{"compound": "Rh2CuSn", "space_group": "P4/mmm, tetragonal", "method": "DFT (r2SCAN)", "electronic density of states at the Fermi level N(EF) [per eV per atom]": 0.49}
{"compound": "Ba2MgAg3Bi4", "space_group": "P-4m2, tetragonal", "method": "r²SCAN+rVV10", "electronic density of states at the Fermi level N(EF) [per eV per atom]": 0.11}
{"compound": "Sr4PdGa3", "space_group": "Pmm2, orthorhombic", "method": "DFT (r2SCAN)", "electronic density of states at the Fermi level N(EF) [per eV per atom]": 0.61}
{"compound": "Sc4RhIr2Ga", "space_group": "R-3m", "method": "DFT (r2SCAN)", "electronic density of states at the Fermi level N(EF) [per eV per atom]": 0.37}
{"compound": "Cu3HfS4", "space_group": "Amm2, orthorhombic", "method": "DFT (r2SCAN)", "electronic density of states at the Fermi level N(EF) [per eV per atom]": 0.50}
{"compound": "Mg4TiPt5", "space_group": "P4/mmm", "method": "DFT (r2SCAN)", "electronic density of states at the Fermi level N(EF) [per eV per atom]": 0.40}
{"compound": "HfZrTiNi4As4", "space_group": "Pm, monoclinic", "method": "DFT (r2SCAN)", "electronic density of states at the Fermi level N(EF) [per eV per atom]": 0.17}
{"compound": "La2Pd4AgSb3", "space_group": "P-4m2, tetragonal", "method": "DFT (r2SCAN)", "electronic density of states at the Fermi level N(EF) [per eV per atom]": 0.33}
{"compound": "Ta2MnB2", "space_group": "Immm, orthorhombic", "method": "DFT (r2SCAN)", "electronic density of states at the Fermi level N(EF) [per eV per atom]": 0.45}
{"compound": "Hf4CoAg", "space_group": "P4/mmm, tetragonal", "method": "DFT (r2SCAN)", "electronic density of states at the Fermi level N(EF) [per eV per atom]": 0.54}
{"compound": "Pd5AuBi4", "space_group": "I4, tetragonal", "method": "DFT (r2SCAN)", "electronic density of states at the Fermi level N(EF) [per eV per atom]": 0.41}
{"compound": "Y4IrIn", "space_group": "F-43m, cubic", "method": "DFT (r2SCAN)", "electronic density of states at the Fermi level N(EF) [per eV per atom]": 0.55}